First-principles data

O26Si4Sr3Ta6 (P-62m, No. 189), conduction electrons by HSE06+SOC => absolute Seebeck coefficient S(T = 900 K) at doping level N = 1e+18 cm⁻³ -710 uV/K, absolute Seebeck coefficient S(T = 900 K) at doping level N = 1e+19 cm⁻³ -511 uV/K, absolute Seebeck coefficient S(T = 900 K) at doping level N = 1e+20 cm⁻³ -312 uV/K, absolute Seebeck coefficient S(T = 900 K) at doping level N = 1e+21 cm⁻³ -119 uV/K
rhombohedral BS, free holes by HSE06+SOC => absolute Seebeck coefficient S(T = 900 K) at doping level N = 1e+18 cm⁻³ 615 uV/K, absolute Seebeck coefficient S(T = 900 K) at doping level N = 1e+19 cm⁻³ 418 uV/K, absolute Seebeck coefficient S(T = 900 K) at doping level N = 1e+20 cm⁻³ 225 uV/K, absolute Seebeck coefficient S(T = 900 K) at doping level N = 1e+21 cm⁻³ 72 uV/K
MgCu4Sn (F-43m), electrons by HSE06+SOC => absolute Seebeck coefficient S(T = 900 K) at doping level N = 1e+18 cm⁻³ 17 uV/K, absolute Seebeck coefficient S(T = 900 K) at doping level N = 1e+19 cm⁻³ 17 uV/K, absolute Seebeck coefficient S(T = 900 K) at doping level N = 1e+20 cm⁻³ 16 uV/K, absolute Seebeck coefficient S(T = 900 K) at doping level N = 1e+21 cm⁻³ 10 uV/K
ClO4Tl (Pnma, No. 62), conduction electrons by r2SCAN+SOC => absolute Seebeck coefficient S(T = 900 K) at doping level N = 1e+18 cm⁻³ -719 uV/K, absolute Seebeck coefficient S(T = 900 K) at doping level N = 1e+19 cm⁻³ -521 uV/K, absolute Seebeck coefficient S(T = 900 K) at doping level N = 1e+20 cm⁻³ -325 uV/K, absolute Seebeck coefficient S(T = 900 K) at doping level N = 1e+21 cm⁻³ -140 uV/K
barium lead uranium oxide (Ba2PbUO6) (Fm-3m, No. 225), conduction electrons by HSE06+SOC (remark: The electrons are so heavy that they may hop rather than move in bands, which the calculation assumes) => absolute Seebeck coefficient S(T = 900 K) at doping level N = 1e+18 cm⁻³ -1049 uV/K, absolute Seebeck coefficient S(T = 900 K) at doping level N = 1e+19 cm⁻³ -850 uV/K, absolute Seebeck coefficient S(T = 900 K) at doping level N = 1e+20 cm⁻³ -652 uV/K, absolute Seebeck coefficient S(T = 900 K) at doping level N = 1e+21 cm⁻³ -452 uV/K
AgGeF5 (C2/c), holes by HSE06+SOC (remark: The holes are so heavy that they may hop rather than move in bands, which the calculation assumes) => absolute Seebeck coefficient S(T = 900 K) at doping level N = 1e+18 cm⁻³ 900 uV/K, absolute Seebeck coefficient S(T = 900 K) at doping level N = 1e+19 cm⁻³ 702 uV/K, absolute Seebeck coefficient S(T = 900 K) at doping level N = 1e+20 cm⁻³ 504 uV/K, absolute Seebeck coefficient S(T = 900 K) at doping level N = 1e+21 cm⁻³ 304 uV/K
Na3SnSi3O9F (C2/m), holes by r2SCAN+SOC (remark: The holes are so heavy that they may hop rather than move in bands, which the calculation assumes) => absolute Seebeck coefficient S(T = 900 K) at doping level N = 1e+18 cm⁻³ 786 uV/K, absolute Seebeck coefficient S(T = 900 K) at doping level N = 1e+19 cm⁻³ 588 uV/K, absolute Seebeck coefficient S(T = 900 K) at doping level N = 1e+20 cm⁻³ 390 uV/K, absolute Seebeck coefficient S(T = 900 K) at doping level N = 1e+21 cm⁻³ 192 uV/K
C2Sr-II (C2/c, No. 15), free holes by r2SCAN+SOC => absolute Seebeck coefficient S(T = 900 K) at doping level N = 1e+18 cm⁻³ 876 uV/K, absolute Seebeck coefficient S(T = 900 K) at doping level N = 1e+19 cm⁻³ 677 uV/K, absolute Seebeck coefficient S(T = 900 K) at doping level N = 1e+20 cm⁻³ 479 uV/K, absolute Seebeck coefficient S(T = 900 K) at doping level N = 1e+21 cm⁻³ 282 uV/K
sodium thallium oxide (NaTlO2) (R-3m, No. 166), free holes by r2SCAN+SOC (remark: The undoped crystal's own electrons and holes change the coefficient by 10 μV/K or more up to 10¹⁹ per cm³ at 900 K, and the second set's often at heavier doping and lower temperature too. Those values hang on the gap, and on giving electrons and holes the same relaxation time. r2SCAN usually makes a gap too narrow. HSE06 gives these bands a gap of 1.80 eV) => absolute Seebeck coefficient S(T = 900 K) at doping level N = 1e+18 cm⁻³ 110 uV/K, absolute Seebeck coefficient S(T = 900 K) at doping level N = 1e+19 cm⁻³ 692 uV/K, absolute Seebeck coefficient S(T = 900 K) at doping level N = 1e+20 cm⁻³ 512 uV/K, absolute Seebeck coefficient S(T = 900 K) at doping level N = 1e+21 cm⁻³ 318 uV/K
sodium magnesium iron hydride (Na2Mg2FeH8) (Pbam, No. 55), conduction electrons by HSE06+SOC => absolute Seebeck coefficient S(T = 900 K) at doping level N = 1e+18 cm⁻³ -723 uV/K, absolute Seebeck coefficient S(T = 900 K) at doping level N = 1e+19 cm⁻³ -525 uV/K, absolute Seebeck coefficient S(T = 900 K) at doping level N = 1e+20 cm⁻³ -330 uV/K, absolute Seebeck coefficient S(T = 900 K) at doping level N = 1e+21 cm⁻³ -152 uV/K
silver cadmium gallium oxide (AgCd2GaO4) (I-42m, No. 121), free holes by r2SCAN+SOC (remark: The undoped crystal's own electrons and holes change the coefficient by 10 μV/K or more up to 10²⁰ per cm³ at 300 K, up to 10²¹ at 600 K and up to 10²¹ at 900 K, and the second set's often at heavier doping and lower temperature too. Those values, of which some even have their sign reversed, hang on the overlap, and on giving electrons and holes the same relaxation time. r2SCAN can close a real gap. HSE06 gives these bands a gap of 1.07 eV) => absolute Seebeck coefficient S(T = 900 K) at doping level N = 1e+18 cm⁻³ -65 uV/K, absolute Seebeck coefficient S(T = 900 K) at doping level N = 1e+19 cm⁻³ -63 uV/K, absolute Seebeck coefficient S(T = 900 K) at doping level N = 1e+20 cm⁻³ -36 uV/K, absolute Seebeck coefficient S(T = 900 K) at doping level N = 1e+21 cm⁻³ 143 uV/K
Mo2SSe2Te (P3m1, No. 156), conduction electrons by HSE06+SOC => absolute Seebeck coefficient S(T = 900 K) at doping level N = 1e+18 cm⁻³ 8 uV/K, absolute Seebeck coefficient S(T = 900 K) at doping level N = 1e+19 cm⁻³ 7 uV/K, absolute Seebeck coefficient S(T = 900 K) at doping level N = 1e+20 cm⁻³ -2 uV/K
ISbSe (Pnma, No. 62), free holes by r2SCAN+SOC (remark: The undoped crystal's own electrons and holes change the coefficient by 10 μV/K or more up to 10¹⁸ per cm³ at 900 K, and the second set's often at heavier doping and lower temperature too. Those values hang on the gap, and on giving electrons and holes the same relaxation time. r2SCAN usually makes a gap too narrow. HSE06 gives these bands a gap of 1.81 eV) => absolute Seebeck coefficient S(T = 900 K) at doping level N = 1e+18 cm⁻³ 779 uV/K, absolute Seebeck coefficient S(T = 900 K) at doping level N = 1e+19 cm⁻³ 590 uV/K, absolute Seebeck coefficient S(T = 900 K) at doping level N = 1e+20 cm⁻³ 392 uV/K, absolute Seebeck coefficient S(T = 900 K) at doping level N = 1e+21 cm⁻³ 196 uV/K
barium strontium gallium oxide (BaSrGa4O8) (Imm2, No. 44), free holes by HSE06+SOC => absolute Seebeck coefficient S(T = 900 K) at doping level N = 1e+18 cm⁻³ 875 uV/K, absolute Seebeck coefficient S(T = 900 K) at doping level N = 1e+19 cm⁻³ 677 uV/K, absolute Seebeck coefficient S(T = 900 K) at doping level N = 1e+20 cm⁻³ 479 uV/K, absolute Seebeck coefficient S(T = 900 K) at doping level N = 1e+21 cm⁻³ 282 uV/K
AgC2O6Y (C2/c, No. 15), free holes by r2SCAN+SOC (remark: The holes are so heavy that they may hop rather than move in bands, which the calculation assumes) => absolute Seebeck coefficient S(T = 900 K) at doping level N = 1e+18 cm⁻³ 844 uV/K, absolute Seebeck coefficient S(T = 900 K) at doping level N = 1e+19 cm⁻³ 646 uV/K, absolute Seebeck coefficient S(T = 900 K) at doping level N = 1e+20 cm⁻³ 447 uV/K, absolute Seebeck coefficient S(T = 900 K) at doping level N = 1e+21 cm⁻³ 245 uV/K
tin sulfide (Sn3S4) (R-3m, No. 166), conduction electrons by r2SCAN+SOC (remark: The undoped crystal's own electrons and holes change the coefficient by 10 μV/K or more up to 10²¹ per cm³ at 300 K, up to 10²¹ at 600 K and up to 10²¹ at 900 K, and the second set's often at heavier doping and lower temperature too. Those values, of which some even have their sign reversed, hang on the overlap, and on giving electrons and holes the same relaxation time. r2SCAN can close a real gap. HSE06 gives these bands no gap) => absolute Seebeck coefficient S(T = 900 K) at doping level N = 1e+18 cm⁻³ 12 uV/K, absolute Seebeck coefficient S(T = 900 K) at doping level N = 1e+19 cm⁻³ 12 uV/K, absolute Seebeck coefficient S(T = 900 K) at doping level N = 1e+20 cm⁻³ 11 uV/K, absolute Seebeck coefficient S(T = 900 K) at doping level N = 1e+21 cm⁻³ 1 uV/K
C12H22CaO14 (C2), electrons by HSE06+SOC => absolute Seebeck coefficient S(T = 900 K) at doping level N = 1e+18 cm⁻³ -751 uV/K, absolute Seebeck coefficient S(T = 900 K) at doping level N = 1e+19 cm⁻³ -553 uV/K, absolute Seebeck coefficient S(T = 900 K) at doping level N = 1e+20 cm⁻³ -354 uV/K, absolute Seebeck coefficient S(T = 900 K) at doping level N = 1e+21 cm⁻³ -153 uV/K
ErNbO4 (C2/c), electrons by HSE06 hybrid DFT => absolute Seebeck coefficient S(T = 900 K) at doping level N = 1e+18 cm⁻³ -810 uV/K, absolute Seebeck coefficient S(T = 900 K) at doping level N = 1e+19 cm⁻³ -612 uV/K, absolute Seebeck coefficient S(T = 900 K) at doping level N = 1e+20 cm⁻³ -414 uV/K, absolute Seebeck coefficient S(T = 900 K) at doping level N = 1e+21 cm⁻³ -220 uV/K
β-F3Y, conduction electrons by HSE06+SOC => absolute Seebeck coefficient S(T = 900 K) at doping level N = 1e+18 cm⁻³ -829 uV/K, absolute Seebeck coefficient S(T = 900 K) at doping level N = 1e+19 cm⁻³ -630 uV/K, absolute Seebeck coefficient S(T = 900 K) at doping level N = 1e+20 cm⁻³ -432 uV/K, absolute Seebeck coefficient S(T = 900 K) at doping level N = 1e+21 cm⁻³ -234 uV/K
BS2Tl (R-3m, No. 166), conduction electrons by HSE06+SOC => absolute Seebeck coefficient S(T = 900 K) at doping level N = 1e+18 cm⁻³ -669 uV/K, absolute Seebeck coefficient S(T = 900 K) at doping level N = 1e+19 cm⁻³ -471 uV/K, absolute Seebeck coefficient S(T = 900 K) at doping level N = 1e+20 cm⁻³ -272 uV/K, absolute Seebeck coefficient S(T = 900 K) at doping level N = 1e+21 cm⁻³ -69 uV/K
calcium magnesium tungsten nitride (Ca2MgWN4) (Pmn2_1, No. 31), conduction electrons by HSE06+SOC => absolute Seebeck coefficient S(T = 900 K) at doping level N = 1e+18 cm⁻³ -727 uV/K, absolute Seebeck coefficient S(T = 900 K) at doping level N = 1e+19 cm⁻³ -529 uV/K, absolute Seebeck coefficient S(T = 900 K) at doping level N = 1e+20 cm⁻³ -331 uV/K, absolute Seebeck coefficient S(T = 900 K) at doping level N = 1e+21 cm⁻³ -142 uV/K
barium strontium oxide (Ba4SrO5) (I4/m, No. 87), conduction electrons by r2SCAN+SOC => absolute Seebeck coefficient S(T = 900 K) at doping level N = 1e+18 cm⁻³ -660 uV/K, absolute Seebeck coefficient S(T = 900 K) at doping level N = 1e+19 cm⁻³ -462 uV/K, absolute Seebeck coefficient S(T = 900 K) at doping level N = 1e+20 cm⁻³ -267 uV/K, absolute Seebeck coefficient S(T = 900 K) at doping level N = 1e+21 cm⁻³ -96 uV/K
AsGe2S2 (C2/m, No. 12), conduction electrons by r2SCAN+SOC (remark: The undoped crystal's own electrons and holes change the coefficient by 10 μV/K or more up to 10²¹ per cm³ at 300 K, up to 10²¹ at 600 K and up to 10²¹ at 900 K, and the second set's often at heavier doping and lower temperature too. Those values, of which some even have their sign reversed, hang on the overlap, and on giving electrons and holes the same relaxation time. r2SCAN can close a real gap. HSE06 gives these bands no gap) => absolute Seebeck coefficient S(T = 900 K) at doping level N = 1e+18 cm⁻³ 15 uV/K, absolute Seebeck coefficient S(T = 900 K) at doping level N = 1e+19 cm⁻³ 15 uV/K, absolute Seebeck coefficient S(T = 900 K) at doping level N = 1e+20 cm⁻³ 16 uV/K, absolute Seebeck coefficient S(T = 900 K) at doping level N = 1e+21 cm⁻³ 24 uV/K
As5Cs3O9 (P31m, No. 157), free holes by HSE06+SOC => absolute Seebeck coefficient S(T = 900 K) at doping level N = 1e+18 cm⁻³ 778 uV/K, absolute Seebeck coefficient S(T = 900 K) at doping level N = 1e+19 cm⁻³ 580 uV/K, absolute Seebeck coefficient S(T = 900 K) at doping level N = 1e+20 cm⁻³ 381 uV/K, absolute Seebeck coefficient S(T = 900 K) at doping level N = 1e+21 cm⁻³ 177 uV/K